Simulation summary

## MoNbS₄, aluminum incorporated on the molybdenum sublattice in a sheet, in-plane strain ε_xx = ε_yy = +4%, 25% Al
rev-vdW-DF2 results
density of electronic states g(E) within roughly 0.4 eV on either side of the Fermi level: 0.426 states/eV per atom